Simulation summary

Within PBEsol+DMFT, CoPt6In [P4/mmm] (+1% biaxial strain in the (001) plane, other dimensions held) (remark: not the ground state) is found to have a max. long-lived d moment (PM state) of 1.698 Bohr magnetons and an instantaneous d-shell moment (maximum over sites) of 1.932 Bohr magnetons.
Within HSE, Al on Cu's site in CuHg2AlSe4 [I-4] (remark: further charges may be stable) is found to have a trap level E_t − E_v (2+/+) of 0.86 eV, a trap depth E_c − E_t (2+/+) of 0.01 eV, a trap level E_t − E_v (+/0) of 0.87 eV and a donor ionization energy (+/0) of 0.00 eV.
Conduction electrons in Al2Te5 [C2/m] was studied in HSE06 with spin–orbit coupling, where its S at carrier concentration 1e+18 cm⁻³ and T = 300 K equals -436 μV K⁻¹, its S at carrier concentration 1e+19 cm⁻³ and T = 300 K equals -243 μV K⁻¹, its S at carrier concentration 1e+20 cm⁻³ and T = 300 K equals -95 μV K⁻¹ and its S at carrier concentration 1e+21 cm⁻³ and T = 300 K equals -39 μV K⁻¹.
Ga16Ag15TlSe24S8 [P1] was studied in r²SCANh, where its calculated band gap including spin-orbit coupling equals 1.57 eV, its crystallographic density D_x equals 5.48 g/cc and its energy relative to competing phases equals 18 meV atom⁻¹.
V2Nb2TiN5 [P3m1] was studied in DFT-LDA (remark: doubtful: it includes the strain energy of another functional's geometry), where its E_form equals -1.6 eV/atom.
Within r²SCAN+DMFT at 600 K with a fixed double counting, FeNbB [P-62m] is found to have a magnetic-ion character at the poorer band edge in DMFT, set to 0 if gapless or if a wide band determines the gap of 0.00 % and a DMFT lasting moment m averaged over the Fe sites of 0.43 Bohr magnetons.
PaBiO4 [I41/amd] was studied in r²SCAN with spin–orbit coupling, where its SOC-induced valence-band spin splitting equals 0.00 meV, its linear-in-k valence-band spin-splitting parameter equals 0.00 eV Å, its conduction-band spin splitting Δ_c equals 0.00 meV and its SOC-induced spin-splitting parameter α (conduction band) equals 0.00 eV Å.
Within HSE, Ag2SiSe3(100) surface [Cmc21] (12.0 Å thick layer) is found to have a calculated bandgap of 2.1 eV.
Within sX-LDA, the (11-20) surface of Rb2LiAlF6 [P-3m1] (8.8 Å film) is found to have a surface EA of 1.7 eV.
Cu2LaSr [R3m] was studied in r²SCAN+rVV10, where its first-neighbor distance r(Cu–Cu) equals 2.45 angstrom, its La–Cu nearest-neighbor distance equals 3.03 angstrom and its Sr–Cu nearest-neighbor distance equals 3.22 angstrom.
Al2CuSe3S [P1] was studied in r²SCAN, where its magnetization M equals 0.1 μ_B/atom.
Within r²SCAN, CoRu3Al4 [I4/mmm] is found to have an E_form of -0.7 eV/atom.